crystal & space group & case & theory & result & observed \\
\hline
Pb$_3$CdTe$_4$ & R$\bar{3}$m, No. 166 & - & GGA-PBEsol & frequency of the lowest Γ-point optical mode (negative values denote imaginary frequencies) 40.70 cm⁻¹; mean coefficient of linear thermal expansion at T = 300 K 19.08 ×10⁻⁶ K⁻¹; Gruneisen gamma at 300 K 2.115; heat capacity at constant pressure (300 K) 204.56 J/(mol K); entropy at 298.15 K 430.16 J/(mol K) & - \\
zinc-blende GaSb & - & - & PET-OMAD-S (machine-learned potential) & mean coefficient of linear thermal expansion at T = 300 K 6.751 ×10⁻⁶ K⁻¹; Gruneisen gamma at 300 K 0.698; heat capacity at constant pressure (300 K) 47.88 J/(mol K); entropy at 298.15 K 78.62 J/(mol K) & linear thermal expansion coefficient 6.9 10⁻⁶/K (zincblende, 300 K), Grüneisen parameter 0.75 (high-temperature value, thermal expansion), heat capacity 11.6 cal/(mol K) (298 K, calorimetry), standard entropy 76.1 J/(mol K) (298 K) \\
B2 RhAl & Pm-3m & - & GGA-PBEsol & mean coefficient of linear thermal expansion at T = 300 K 8.638 ×10⁻⁶ K⁻¹; Gruneisen gamma at 300 K 1.950; heat capacity at constant pressure (300 K) 45.44 J/(mol K); entropy at 298.15 K 49.84 J/(mol K) & - \\
SrAg$_2$SnSe$_4$ & I222, No. 23 & element: Sr & a learned potential, harmonic, on a structure that the potential relaxed and DFT didn't & upper-to-lower edge frequency ratio of the lowest phonon band gap (machine-learning potential, 1 if no gap) 1.15; vibrational zero-point energy calculated with a machine learning force field 21.4 meV/atom; vibrational entropy at 298 K from a machine-learning potential 362.4 J/(mol K); Sr phonon band center (MLIP) 82 cm⁻¹; rms displacement of Sr along one axis at 298 K from a machine-learned potential 0.149 Å & - \\
CsLi$_2$AsS$_4$ & I$\bar{4}$2m, No. 121 & element: Li & r2SCAN+rVV10, harmonic & ratio of upper to lower edge energy of the lowest-energy phonon gap with the r2SCAN meta-GGA (taken as 1 if gapless) 1.21; vibrational zero-point energy at the r²SCAN level 37.8 meV/atom; harmonic vibrational entropy at 298 K from r2SCAN 252.8 J/(mol K); harmonic heat capacity C$_V$ at 298 K (r2SCAN) 180.8 J/(mol K); average vibrational frequency of Li (r2SCAN) 229 cm⁻¹; r2SCAN rms vibrational amplitude of Li per Cartesian direction at 298 K 0.186 Å & - \\
A15 Mo$_3$Si & Pm$\bar{3}$n, No. 223 & - & GGA-PBEsol & frequency of the lowest Γ-point optical mode (negative values denote imaginary frequencies) 146.2 cm⁻¹; mean coefficient of linear thermal expansion at T = 300 K 5.766 ×10⁻⁶ K⁻¹; Gruneisen gamma at 300 K 1.778; heat capacity at constant pressure (300 K) 91.56 J/(mol K); entropy at 298.15 K 100.80 J/(mol K) & linear thermal expansion coefficient 6.6 10⁻⁶/K (cubic, single crystal, 293 to 1073 K), heat capacity 22.23 cal/(mol K) (298 K), standard entropy 25.37 cal/(mol K) (298 K) \\
LaMg$_2$Ag$_2$ & I4/mmm, No. 139 & - & PET-MAD, quasi-harmonic to first order, at constant pressure (on a structure that the potential relaxed and DFT didn't) & MLIP-predicted specific heat at constant pressure at 300 K 122.5 J/(mol K) & - \\